DFT results

Crystal, Space group, System, Theory, Frequency of the lowest Γ-point optical mode (negative values denote imaginary frequencies) [1/cm]
tetragonal BaCa2OP2Sr, I4mm, -0.5% [001] uniaxial strain, PBEsol, 80.30